Calculated properties

When FeSr₂O₃Br (#129) (at T = 300 K) is calculated with r²SCAN+U+rVV10, the Λ_median of heat-carrying phonons is 24 nm, the median group velocity vg of the heat carriers is 2.6 km/s and the median relaxation time τ of the heat carriers is 8.6 ps.
We ran r²SCAN+rVV10 on Zr₂Se₃S₃ (#6) (at T = 600 K) and found that its Λ_median of heat-carrying phonons is 30 nm, its median group velocity vg of the heat carriers is 2.4 km/s and its median relaxation time τ of the heat carriers is 9.7 ps.
When Cu2Cr3GeS8 (R-3m) (at 300 K) is calculated with DFT-r2SCAN, the Λ_median of heat-carrying phonons is 210 nm, the median group velocity vg of the heat carriers is 3.1 km/s and the median relaxation time τ of the heat carriers is 49 ps.
We ran DFT-r2SCAN on Ba6PtRu2O12Cl2 (P-3m1) (at 300 K) and found that its Λ_median of heat-carrying phonons is 8.0 nm, its median group velocity vg of the heat carriers is 2.0 km/s and its median relaxation time τ of the heat carriers is 4.0 ps.
When Zn2PtO4 (P4322) (at 300 K) is calculated with DFT-r2SCAN, the Λ_median of heat-carrying phonons is 250 nm, the median group velocity vg of the heat carriers is 2.8 km/s and the median relaxation time τ of the heat carriers is 71 ps.
When Cr₂PO₄I (#14) (at T = 600 K) is calculated with r²SCAN+U, the Λ_median of heat-carrying phonons is 2.4 nm, the median group velocity vg of the heat carriers is 2.0 km/s and the median relaxation time τ of the heat carriers is 1.7 ps.
When Bi₂CaBa₂ (#36) (at T = 600 K) is calculated with r²SCAN+rVV10, the Λ_median of heat-carrying phonons is 9.7 nm, the median group velocity vg of the heat carriers is 1.3 km/s and the median relaxation time τ of the heat carriers is 7.2 ps.
We ran DFT-r2SCAN on Mg₃CaCs₄F₁₂ (#166) (at T = 600 K) and found that its Λ_median of heat-carrying phonons is 11 nm, its median group velocity vg of the heat carriers is 2.2 km/s and its median relaxation time τ of the heat carriers is 4.7 ps.